Calculated properties

Task: estimate the WC result for SnPbF4 (space group P4/mmm) (remark: doubtful: it includes the strain energy of another functional's geometry).
Answer: energy of mixing from PbF2 and SnF2 in the Fm-3m structure 0.444 meV/atom